DFT results

We ran GGA-PBEsol on Cs3LiPd2H4 (Amm2, no. 38) and found that its unit cell volume (20 atoms) is 461.5 Å³.
When In5P4As (R-3m, no. 166) is calculated with r²SCAN, the unit cell volume (hexagonal axes) is 635.3 Å³ and the number of formula units Z is 3.